DFT results

tetragonal TiSiTe (P4/nmm, tetragonal)
functional: phonons alone in PBEsol, at 300 K, with spin-orbit coupling
phonon-limited electrical resistivity at room temperature including spin-orbit coupling: 31.83 micro-ohm cm
electron MFP at room temperature, SOC included: 20.2 nm